Calculated properties

## As2Eu2O7 [C2/m]
r2SCAN meta-GGA results
remark: the magnetic order is undecided
net moment: 13.90 μB/formula unit

## CrLiS2 [P-3m1]
PBEsol+SOC results
remark: not the ground state
net moment: 3.00 μB/formula unit

## BaCoO6Si [P312]
MN15-L results
remark: not the ground state
net moment: 3.00 μB/formula unit

## KBaMg3As3 [P3m1]
r²SCAN+rVV10 results
net moment: 0.00 μB/formula unit

## Bi3GaTe6 [R-3m]
r²SCAN+rVV10 results
net moment: 0.00 μB/formula unit

## CsLaCd2Te4 [P3m1]
r2SCAN meta-GGA results
net moment: 0.00 μB/formula unit

## IrLaO6Rb3 [C2]
r2SCAN meta-GGA results
net moment: 0.00 μB/formula unit

## Co2Pd3Pt3 [Fmmm]
r²SCAN+rVV10 results
remark: another spin order may be lower
net moment: 6.54 μB/formula unit